Computed values

Q: What does DFT-r2SCAN give for lead(II) oxide (space group P2<sub>1</sub>3)?
A: The high-frequency dielectric constant ε<sub>∞</sub> (r2SCAN) is 6.11.